Calculated properties

Crystal & Space group & Method & Result \\
\hline
beta-Zn2P2O7 & C2/m, #12 & r2SCAN shifted to the HSE06 gap & refractive index in the long-wavelength limit 1.69; optical permittivity ε_opt 2.87; real part of the complex refractive index at 589 nm 1.71; birefringence Δn at long wavelengths 0.023; birefringence value (Δn) at λ = 589 nm 0.024; Abbe no. 76 \\
Li2MnBr5 & Cm, #8 & r2SCAN+U+rVV10 shifted to the HSE06 gap & refractive index in the long-wavelength limit 2.07; optical permittivity ε_opt 4.30; real part of the complex refractive index at 589 nm 2.56; birefringence Δn at long wavelengths 0.389; birefringence value (Δn) at λ = 589 nm 1.192; optical absorption edge at 1 μm⁻¹ (direct transitions only) 1.77 eV \\
Ca2CmNbO6 & Pc & r2SCAN shifted to the HSE06 gap & refractive index in the long-wavelength limit 2.03; optical permittivity ε_opt 4.13; real part of the complex refractive index at 589 nm 2.07; birefringence Δn at long wavelengths 0.041; birefringence value (Δn) at λ = 589 nm 0.045; Abbe no. 35 \\
Na2MgThTe4 & P2/m, #10 & r2SCAN+rVV10 shifted to the HSE06 gap & refractive index in the long-wavelength limit 2.65; optical permittivity ε_opt 7.00; real part of the complex refractive index at 589 nm 3.01; birefringence Δn at long wavelengths 0.172; birefringence value (Δn) at λ = 589 nm 0.299; optical absorption edge at 1 μm⁻¹ (direct transitions only) 2.25 eV \\
Li3Mg2PuO6 & C2/m & r2SCAN shifted to the HSE06 gap & refractive index in the long-wavelength limit 1.89; optical permittivity ε_opt 3.58; real part of the complex refractive index at 589 nm 1.93; birefringence Δn at long wavelengths 0.106; birefringence value (Δn) at λ = 589 nm 0.116; Abbe no. 33 \\
RbC2AsO6 & C2/c, #15 & r2SCAN shifted to the HSE06 gap & refractive index in the long-wavelength limit 1.61; optical permittivity ε_opt 2.61; real part of the complex refractive index at 589 nm 1.63; birefringence Δn at long wavelengths 0.187; birefringence value (Δn) at λ = 589 nm 0.201; Abbe no. 45 \\
Rb2SiH2F4 & C2/m, #12 & r2SCAN shifted to the HSE06 gap & refractive index in the long-wavelength limit 1.47; optical permittivity ε_opt 2.17; real part of the complex refractive index at 589 nm 1.48; birefringence Δn at long wavelengths 0.022; birefringence value (Δn) at λ = 589 nm 0.024; Abbe no. 81 \\
K2AmCl8 & C2/m & r2SCAN+rVV10 shifted to the HSE06 gap & refractive index in the long-wavelength limit 1.80; optical permittivity ε_opt 3.25; real part of the complex refractive index at 589 nm 1.95; birefringence Δn at long wavelengths 0.273; birefringence value (Δn) at λ = 589 nm 0.354; optical absorption edge at 1 μm⁻¹ (direct transitions only) 1.90 eV \\